[r2SCAN+D4] Hg2Be3S5 [R3m]: cell volume (hexagonal axes) = 547.5 Å³, number of formula units Z = 3
[MACE-MPA-0 (machine-learned potential)] Sr4Ir2Pt2CN3 [No. 69]: unit cell volume (Z = 4) = 934.8 Å³, volume per atom = 19.47 Å³
[SevenNet-l3i5 (machine-learned potential)] Mg4SeTe3 [No. 156]: cell volume = 259.9 Å³, number of atoms in the cell = 8
[DFT (PBEsol)] AgPd(IO3)3 [No. 2] (remark: it relaxed far from the starting structure): unit cell volume = 442.4 Å³, number of atoms in the cell = 28
[r2SCAN meta-GGA] AgGaSeTe [No. 24]: unit cell volume = 442.6 Å³, number of atoms in the cell = 16
[r2SCAN meta-GGA] La3Ni2N3SbP [No. 63]: conventional cell volume (Z = 4) = 682.4 Å³
[PET-OMAD-S (machine-learned potential)] Cu2ZnSiSSe3 [No. 1]: volume of the conventional unit cell = 159.0 Å³, number of atoms in the cell = 8, volume per atom = 19.87 Å³
[r2SCAN+D3(BJ)] BiSb3Se6 [No. 31]: unit cell volume = 556.7 Å³, number of formula units Z = 2, volume per atom = 27.83 Å³
[B3LYP] carlinite (thallium(I) sulfide): volume of the unit cell (hexagonal axes) = 3272 Å³, number of atoms in the cell = 81
[r2SCAN meta-GGA] Mg2GaSbN4 [No. 7]: unit-cell volume = 206.1 Å³, number of formula units Z = 2, volume per atom = 12.88 Å³
[r2SCAN+rVV10] TlI2Br6 [No. 15]: unit cell volume (36 atoms) = 1282 Å³
[DFT (PBE)] MgH4O2Cl2 [C2/m]: volume of the conventional unit cell (Z = 2) = 244.1 Å³, volume per atom = 13.56 Å³
[r2SCAN meta-GGA] CaYPt2 [No. 123]: unit cell volume (4 atoms) = 84.56 Å³
[HSE06 hybrid DFT] half-Heusler titanium cobalt antimonide: unit cell volume = 196.7 Å³, number of formula units Z = 4
[r2SCAN meta-GGA] gadolinium vanadate [No. 141]: unit cell volume (24 atoms) = 330.0 Å³
[revPBE] galaxite (manganese aluminate): conventional cell volume = 576.2 Å³, number of formula units Z = 8, volume per atom = 10.29 Å³